compound, symmetry, theory, magnetisation [T], spin polarisation at Fermi level [%]
monoclinic Ag₂MnO₆P, C2/m, r²SCAN+U, 0.19, 100
monoclinic Li₅O₅Th, C2/m, r2SCAN meta-GGA, 0.088, -98